DFT results

RbNa5As2 [P3m1, No. 156] was studied in LDA, where its cell volume equals 212.7 Å³ and its number of formula units Z equals 1.

Within MS1, SrPd2SiSb [I4mm] is found to have a volume of the unit cell of 208.5 Å³, a number of atoms in the cell of 10 and a volume per atom of 20.85 Å³.

Ti4Pt4GeSi3 [I-42m, No. 121] was studied in GGA-PBEsol, where its unit cell volume equals 402.5 Å³ and its number of formula units Z equals 2.

fcc Ca was studied in GGA-PBE, where its unit cell volume (4 atoms) equals 168.9 Å³.

Within r2SCAN+U, Cu2CoMn3(PO4)6 [P1, No. 1] is found to have a volume of the unit cell of 419.0 Å³ and a number of formula units Z of 1.

CaSnF6 [P312] was studied in r²SCAN, where its cell volume equals 121.9 Å³, its number of formula units Z equals 1 and its volume per atom equals 15.24 Å³.

Fe6IrAl [C2/m, No. 12] was studied in r²SCAN, where its conventional cell volume equals 199.6 Å³ and its number of formula units Z equals 2.

La2PbTiO6 [R-3, No. 148] was studied in PBE+U, where its unit cell volume (hexagonal axes) equals 463.9 Å³, its number of formula units Z equals 3 and its volume per atom equals 15.46 Å³.